| Compound | Symmetry | Case | Functional | Result |
|---|---|---|---|---|
| Ba2PdPt3In4 | P-4m2 | - | r2SCAN | electric field gradient (EFG) V_zz at barium nuclei -1.22 ×10²¹ V/m²; barium electric field gradient (EFG) asymmetry parameter 0.59; size of the Ba NMR quadrupolar coupling C_Q 6.96 MHz; highest-frequency Ba NQR line 3.67 MHz; electric field gradient (EFG) V_zz at palladium nuclei 9.18 ×10²¹ V/m²; palladium electric field gradient (EFG) asymmetry parameter 0.00 |
| CrGeNbO6 | P42nm | T/K = 300 | r²SCAN+U | cubic anharmonic force as a percentage of the harmonic force at classical thermal displacements 13; percentage contribution of four-phonon processes to the scattering of heat-carrying phonons 4; tunnelling contribution as a percentage of thermal conductivity 4 |